Calculated properties

In experiments on HgCl (I4/mmm), the formation enthalpy is -264.9 kJ/mol for Hg2Cl2 (calomel, 298.15 K).
Task: estimate the PBE+D3 result for calomel (HgCl).
Answer: formation energy -0.64 eV per atom

Q: What does r²SCAN+rVV10 give for non-crystalline TiO₂–BaO (82 mol% TiO₂, 18 mol% BaO) (remark: a learned potential made the glass)?
A: The mean Born charge (Ba) is 2.93 e, the mean Born charge (O) is -2.51 e and the mean Born charge (Ti) is 4.92 e.

Q: What does r2SCAN give for La6Mg2CO in Fm-3m?
A: The field gradient Vzz (O) is 0.00 ×10²¹ V/m².

Task: estimate the r2SCAN result for Mn3Co4Ga in I4/mmm.
Answer: density of states within about 0.4 eV of the Fermi level 0.828 states/eV per atom, spin polarisation near the Fermi level 22.02 %, largest spin moment on one atom 3.092 μB and energy relative to the P4/mmm order 11.09 meV/atom

Task: estimate the r2SCAN result for tetragonal Ni₆AlAs in P4/mmm.
Answer: mean Bader basin volume (Ni) 11.6 Å³, mean Bader basin volume (Al) 5.0 Å³ and mean Bader basin volume (As) 13.7 Å³

Task: estimate the r²SCAN+rVV10 result for orthorhombic PaSe₅ in Cmcm.
Answer: mean Bader charge (Pa) 2.11 e and mean Bader charge (Se) -0.42 e

Task: estimate the r2SCAN result for Sr3PbSe4 in Pmmm.
Answer: volume 30.6 Å³ per atom

Task: estimate the MACE-MPA-0 (machine-learned potential) result for SrCaVO3 in P2/m (1 + 1 superlattice) (remark: not the ground state).
Answer: shear modulus (Hill average) 77.20 GPa, Young's modulus (Hill average) 190.4 GPa, Poisson's ratio (Hill average) 0.233, longitudinal speed of sound in a polycrystal 6.987 km/s, transverse speed of sound in a polycrystal 4.121 km/s and elastic Debye temperature 566.8 K

Q: What does PBEsol give for Cs7Fe4F15 in P21/c?
A: The largest spin moment on one atom is 3.492 μB.

Task: estimate the HSE06 result for triclinic ordered Mg₀.₅Hg₀.₂₅Zn₀.₂₅Se₀.₂₅Te₀.₇₅ in P1.
Answer: energy relative to the Pmm2 order -10.25 meV/atom

Task: estimate the r2SCAN result for the NbSn₂–AlGaN₂(0001) interface.
Answer: interface energy 1.43 J/m²

Task: estimate the r²SCAN+SOC result for monoclinic NbOI₃ in C2 (remark: The undoped crystal's own electrons and holes change the coefficient by 10 μV/K or more up to 10¹⁹ per cm³ at 900 K, and the second set's often at heavier doping and lower temperature too. Those values hang on the gap, and on giving electrons and holes the same relaxation time. r2SCAN usually makes a gap too narrow. HSE06 gives these bands a gap of 1.42 eV).
Answer: undoped Seebeck coefficient (best conducting, 600 K) 798 μV/K, undoped Seebeck coefficient (best conducting, 900 K) 563 μV/K, undoped Seebeck coefficient (second, 600 K) -230 μV/K, undoped Seebeck coefficient (second, 900 K) -158 μV/K, undoped Seebeck coefficient (third, 600 K) 413 μV/K and undoped Seebeck coefficient (third, 900 K) 313 μV/K

Q: What does r2SCAN give for monoclinic Sc₃Se₂Te₂ in C2/m?
A: The formation energy is -1.70 eV per atom.

Q: What does r2SCAN give for the tetragonal Y₂Pt₂In(100) surface in P4/mbm (top layer a half-occupied layer of In, then Pt)?
A: The outer atoms move out from slab middle (In) is -0.22 Å.

Q: What does r2SCAN give for monoclinic Zr₅O₃ in P2₁?
A: The magnetic moment is 0.00 μB per atom.

Task: estimate the LDA result for Zr2CoSi2 in Immm (on the lattice of Zr2PdSi2).
Answer: density of states within about 0.2 eV of the Fermi level 0.739 states/eV per atom

Q: What does r2SCAN give for tetragonal BaMgIrIn₂ in P4/mmm?
A: The states at the Fermi level per eV per atom of its element (Ba 5d) is 0.94, the states at the Fermi level per eV per atom of its element (Ir 5d) is 0.48, the states at the Fermi level per eV per atom of its element (In 5s) is 0.015 and the states at the Fermi level per eV per atom of its element (In 5p) is 0.31.

Q: What does PBEsol+D3(BJ) give for orthorhombic HgSnSe in Cmme?
A: The reflectance at 589 nm is 60.13 %, the refractive index at 589 nm is 4.248, the extinction coefficient at 589 nm is 3.883, the refractive index at 193 nm is 0.983 and the extinction coefficient at 193 nm is 1.608.

Q: What does r2SCAN give for CaIrPtGa2 in P4/nmm?
A: The shear modulus is 31.1 GPa, the Young's modulus is 86.0 GPa, the Poisson ratio is 0.38, the density is 10.2 g/cm³, the hydrostatic bulk modulus is 122 GPa and the universal anisotropy index is 0.25.

Q: What does r²SCAN shifted to the HSE06 gap give for monoclinic Ba₆Ge₂O in P2₁/c?
A: The refractive index at 589 nm (along a) is 2.76, the refractive index at 589 nm (along b) is 3.01 and the refractive index at 589 nm (perpendicular to the ab plane) is 2.95.

Q: What does r²SCAN+SOC give for hexagonal MoTe₂ in P-6m2 (remark: The undoped crystal's own electrons and holes change the coefficient by 10 μV/K or more up to 10¹⁹ per cm³ at 900 K, and the second set's often at heavier doping and lower temperature too. Those values hang on the gap, and on giving electrons and holes the same relaxation time. r2SCAN usually makes a gap too narrow. HSE06 gives these bands a gap of 1.25 eV)?
A: The undoped Seebeck coefficient with scattering by density of states (600 K) is 455 μV/K and the undoped Seebeck coefficient with scattering by density of states (900 K) is 256 μV/K.

Task: estimate the r²SCAN+rVV10 shifted to the HSE06 gap result for orthorhombic Pb₂O₃ in Cmcm.
Answer: refractive index at long wavelengths 2.52, electronic permittivity 6.33, refractive index at 589 nm 2.81, birefringence at long wavelengths 0.109, birefringence at 589 nm 0.127 and onset of direct absorption at 1 per μm 2.32 eV

Task: estimate the r2SCAN result for orthorhombic Mg₃Pd₂As₂ in Pbcm.
Answer: mean Bader charge (Mg) 1.62 e, mean Bader charge (Pd) -0.98 e and mean Bader charge (As) -1.45 e

Task: estimate the r2SCAN result for rhombohedral CaY₄Se₅ in R-3m.
Answer: field gradient Vzz (Ca) -0.10 ×10²¹ V/m², field gradient's asymmetry (Ca) 0.00, quadrupole coupling size (Ca) 0.102 MHz and highest NQR line (Ca) 0.022 MHz